Simulation summary

Formula & Space group & Case & Functional & Remark & Result \\
\hline
Mg5Pd4Zn4 & I4/m & - & DFT-r2SCAN & - & reflectivity at 450 nm 69 %; reflectivity at 550 nm 69 %; reflectivity at 633 nm 78 %; reflectivity at 650 nm 79 % \\
tetragonal Al$_{2}$FeCr$_{3}$ & P4mm & - & DFT-r2SCAN & - & mean imaginary dielectric constant ε₂ due to interband transitions at wavelengths of 800 to 2500 nm 31 \\
orthorhombic Sc$_{2}$BaTe$_{4}$ & Pnma & point defect F$_{\mathrm{Te}}$, site 4c at 0.09 0.25 0.57, in the growth that favours it most & r2SCAN+rVV10 with HSE06 band edges & - & defect formation enthalpy with the Fermi energy at midgap 0.96 eV \\
rhombohedral InScS$_{2}$ & R$\bar{3}$m & point defect Vac$_{\mathrm{In}}$ & DFT-HSE06 & - & (0/-) level relative to the valence band maximum 0.00 eV; (0/-) level's depth below the conduction band minimum 0.83 eV \\
Sr3Au4Al4 & Immm & (100) surface & DFT-r2SCAN & - & surface energy γ 0.78 J/m^2 \\
monoclinic MoLaO$_{4}$ & C2/c & migration of the O vacancy, ion charge: -2, path: the easiest & r2SCAN+U on a learned potential's paths & - & diffusion energy barrier 0.50 eV \\
orthorhombic Ca$_{3}$SiO & Imma & conduction-band electrons & HSE06 + spin-orbit coupling & - & peak thermoelectric power factor per relaxation time at 300 K 4.9 ×10¹⁰ W/(m K² s); peak thermoelectric power factor per relaxation time at 600 K 13 ×10¹⁰ W/(m K² s); peak thermoelectric power factor per relaxation time at 900 K 22 ×10¹⁰ W/(m K² s) \\
A15 Mo$_{3}$Ge & Pm$\bar{3}$n & at 3 GPa & DFT (LDA) & - & V/N 14.4 A^3/atom \\
monoclinic MnSbSe$_{2}$I & C2/m & - & r2SCAN+rVV10 & - & Mn-projected spin moment magnitude from a calculation with spin-orbit coupling 4.39 μ_B \\
tetragonal SnCu$_{2}$Hf$_{2}$SiAs$_{2}$ & P$\bar{4}$m2 & - & DFT-HSE06 & - & DOS within ~0.2 eV of E$_{F}$ 0.108 states/eV per atom \\
orthorhombic aluminum(III) oxide & Pbcn & point defect Mg$_{\mathrm{Al}}$, in the growth that favours it most & r2SCAN with HSE06 band edges & further charges may be stable & energy of formation for net charge +1 with the electron chemical potential at the VBM 3.73 eV; energy of formation for net charge 0 with the electron chemical potential at the VBM 3.60 eV; energy of formation for net charge -1 with the electron chemical potential at the VBM 5.30 eV \\
monoclinic C$_{19}$H$_{13}$BF$_{2}$N$_{2}$O$_{2}$ & Cc & - & r2SCAN+rVV10 & - & ΔE$_{hull}$ 242 meV atom⁻¹; E$_{coh}$ 5.43 eV/atom; density ρ 1.54 g/cc \\
orthorhombic Co$_{4}$Ir$_{2}$MoTa & Cmmm & -0.75% uniaxial strain along [001] & PET-OMat-S (machine-learned potential) & - & ΔE vs. the undeformed cell 0.573 meV atom⁻¹; uniaxial stress (tension positive) -1.894 GPa \\
tetragonal AlGa$_{4}$Sc$_{5}$ & P4/mmm & - & DFT-r2SCAN & - & electronic density of states at the Fermi level N(E$_{F}$) 0.39 per eV per atom \\
monoclinic In$_{2}$CaF$_{6}$ & C2/c & - & DFT-HSE06 & - & computed E$_{g}$ 4.02 eV \\
hexagonal InYSeS & P$\bar{6}$m2 & mobile holes (h⁺) & r2SCAN + spin-orbit coupling & The undoped crystal's own electrons and holes change the coefficient by 10 μV/K or more up to 10¹⁸ per cm³ at 900 K, and the second set's often at heavier doping and lower temperature too. Those values hang on the gap, and on giving electrons and holes the same relaxation time. r2SCAN usually makes a gap too narrow. HSE06 gives these bands a gap of 1.16 eV & Seebeck coefficient at 600 K and a carrier concentration of 1e+18 cm⁻³ 438 uV/K; Seebeck coefficient at 600 K and a carrier concentration of 1e+19 cm⁻³ 245 uV/K; Seebeck coefficient at 600 K and a carrier concentration of 1e+20 cm⁻³ 86 uV/K \\
Na4SnS4 & P-421c & - & DFT-r2SCAN & - & bulk modulus B$_{0}$ 26 GPa \\
rhombohedral NpTh$_{3}$N$_{6}$ & R$\bar{3}$ & - & DFT-r2SCAN & - & ΔE$_{hull}$ 0.0 meV atom⁻¹; E$_{coh}$ 6.84 eV/atom; density ρ 9.90 g/cc; ΔE$_{f}$ with SOC -1.780 eV/atom \\
tetragonal Ga$_{4}$Ti$_{2}$Hf & I4/mmm & - & DFT-r2SCAN & - & smallest gallium–gallium separation d$_{min}$ 2.54 Å; minimum Ti–Ga interatomic distance 2.71 Å; minimum Hf–Ga interatomic distance 2.80 Å \\
tetragonal PdNi$_{3}$Y$_{2}$P$_{4}$ & P$\bar{4}$m2 & - & DFT-r2SCAN & - & principal EFG component V$_{zz}$ at the Y site -0.77 ×10²¹ V/m²; asymmetry parameter of the electric field gradient at Y 0.07 \\
tetragonal Bi$_{2}$ZnBa & I4/mmm & Ba 3d core electrons, reference: barium, in space group 229 & DFT-r2SCAN & - & binding energy E$_{B}$ (E$_{F}$ = 0) 780.02 eV; XPS chemical shift -0.48 eV; initial-state BE shift -1.00 eV; final-state contribution to the CLS 0.53 eV \\
tetragonal Al$_{4}$P$_{3}$As & I$\bar{4}$2m & +2.4% uniaxial strain along [001] & DFT-PBEsol & without LO-TO splitting & top zone-centre optical mode 426 cm-1 \\
hexagonal Pd$_{6}$MgTe$_{2}$ & P$\bar{6}$2m & - & DFT-r2SCAN & - & elastic stiffness C11 162 GPa; elastic stiffness C12 113 GPa; elastic stiffness C13 115 GPa; elastic stiffness C33 115 GPa; elastic stiffness C44 29.8 GPa \\
cubic Rh$_{2}$ZnSe$_{4}$ & Fd$\bar{3}$m & point defect Br$_{\mathrm{Se}}$, in the growth that favours it most & r2SCAN with HSE06 band edges & further charges may be stable & energy of formation for net charge +1 with the electron chemical potential at the VBM 0.07 eV; energy of formation for net charge 0 with the electron chemical potential at the VBM 1.39 eV \\